First-principles data

compound; space group; method; result
KUTaO6; Imma; r²SCAN; "unit cell volume 626.0 Å³; number of atoms in the cell 36; volume per atom 17.39 Å³"
LuCoBN; P4/nmm; PBEsol; "unit cell volume (8 atoms) 83.86 Å³; volume per atom 10.48 Å³"